Calculated properties

tetragonal Hf5MoFe4 in No. 123, (110) face, 8.8 Å film by r2SCAN -> N(E) within ~0.2 eV of EF 0.870 states/eV per atom, spin polarization P close to the Fermi level -25.99 %, largest atomic spin magnetic moment 2.409 μB
tetragonal Sr2Pt3Ga4Al in No. 115 by r2SCAN -> width of the photon-energy range with hyperbolic dispersion 0.00 eV, average interband contribution to Im(ε) in the 800–2500 nm range 33
orthorhombic La3AsTe6 in No. 36 by r²SCAN+rVV10 -> energy above the convex hull 156 meV per atom, cohesive energy 4.40 eV atom⁻¹, density 5.78 g/cm3, E_form (SOC) -1.316 eV atom⁻¹
triclinic Sn8Si4TeSe5S10 in No. 1, (10-1) face by r²SCAN+rVV10 -> surface energy per unit area 0.20 J m⁻²
MgTiO3 in P-1, at 600 K by r2SCAN -> phononic part of the thermal conductivity for heat flow along the crystallographic a axis 8.2 W/(m K), lattice thermal conductivity along the b axis 7.2 W/(m K), c-axis phonon thermal conductivity kph 4.6 W/(m K)
film of Be on ZnTe(110) by r2SCAN -> interface energy 1.81 J m⁻²
Si2(CN2)N2 in Aea2, As on Si's site, in equilibrium with the phases into which the crystal would decompose by r²SCAN with HSE06 band edges (remark: further charges may be stable) -> formation energy at the VBM for charge state +1 -0.10 eV, formation energy at the VBM for charge state 0 2.35 eV, formation energy at the VBM for charge state -1 4.95 eV
Ti2RhIrAs2 in Pm, Rh vacancy, site 1a at 0.19 0 0.56 by DD-RSH-CAM (remark: further charges may be stable) -> donor level (0/+) above Ev 0.81 eV, donor level (0/+) below Ec 0.75 eV, acceptor level (-/0) above Ev 0.83 eV, acceptor level (-/0) below Ec 0.73 eV